| Formula | Space group | Theory | Remark | Result |
|---|---|---|---|---|
| CuRaO2 | P4/mmm, #123 | r²SCAN+U | - | unit-cell volume 64.64 Å³; number of atoms in the cell 4; volume per atom 16.16 Å³ |
| MoH | P42/mmc, #131 | PBE | - | unit-cell volume 38.43 Å³; number of formula units Z 2; volume per atom 9.609 Å³ |
| wurtzite indium monoarsenide | - | r2SCAN | - | unit-cell volume 114.0 Å³; number of formula units Z 2 |
| Al2PdNi3Hf2 | P-4m2, #115 | r2SCAN | - | unit-cell volume 115.6 Å³; number of formula units Z 1; volume per atom 14.45 Å³ |
| NaBiTi2O6 | P4mm | MACE-MPA-0+D3(BJ) (machine-learned potential) | doubtful: it relaxed to a cell whose proportions differ from the given one's by over 8% | unit-cell volume 124.2 Å³; number of atoms in the cell 10 |
| CdPb4Te5 | I4/mmm, #139 | MACE-MPA-0 (machine-learned potential) | - | unit-cell volume (20 atoms) 683.6 Å³ |
| Zr5S8 | R-3m, #166 | r2SCAN | - | unit-cell volume (hexagonal axes, 39 atoms) 824.8 Å³ |
| CdPt2CaLi | Pmmn, #59 | r2SCAN | - | unit-cell volume 189.6 Å³; number of atoms in the cell 10; volume per atom 18.96 Å³ |
| Al2AgCuS3Te | Cm, #8 | PBEsol | - | unit-cell volume (16 atoms) 338.8 Å³ |
| BiSrTe | Pmn21, #31 | r2SCAN | - | unit-cell volume (12 atoms) 451.0 Å³ |
| Ca2SrBaSb2 | I4mm, #107 | HSE06 | - | unit-cell volume 436.2 Å³; number of formula units Z 2 |
| In2B3AsBi4 | R3m, #160 | PBEsol | - | unit-cell volume (hexagonal axes) 713.2 Å³; number of formula units Z 3 |
| BiNaRbKF6 | F-43m, #216 | PBEsol+D3(BJ)-ATM | - | unit-cell volume (40 atoms) 700.5 Å³ |
| InKTe2 | I-42d, #122 | PBE | - | unit-cell volume 684.2 Å³; number of atoms in the cell 16 |
| PbSn3Te4 | Pm-3m, #221 | WC | - | unit-cell volume (8 atoms) 258.2 Å³; volume per atom 32.27 Å³ |
| Zr3N2 | R-3c, #167 | PBEsol | - | unit-cell volume (hexagonal axes) 423.6 Å³; number of atoms in the cell 30 |
| ordered Zn2BiI0.5Br0.5 | I-4, #82 | LDA | - | unit-cell volume (16 atoms) 468.4 Å³ |
| Sn6S5Se | C2/m, #12 | HSE06 | - | unit-cell volume (24 atoms) 601.4 Å³ |
| CuAl2-type NiZr2 | - | r2SCAN | - | unit-cell volume (Z = 4) 219.6 Å³; volume per atom 18.30 Å³ |
| BaCaCdAsBi | Cmc21 | PET-OMAD-S (machine-learned potential) | - | unit-cell volume (20 atoms) 611.5 Å³ |
| TlTaO3 | Fd-3m | r2SCAN | - | unit-cell volume (80 atoms) 1212 Å³ |
| iron disilicide | Fm-3m, #225 | r²SCAN+rVV10 | - | unit-cell volume (Z = 4) 152.0 Å³; volume per atom 12.67 Å³ |
| Cu2PbGeO4 | I222, #23 | HSE06 | - | unit-cell volume (16 atoms) 211.7 Å³; volume per atom 13.23 Å³ |
| Al2GaZn2 | P2/m, #10 | r2SCAN | - | unit-cell volume 82.72 Å³; number of formula units Z 1 |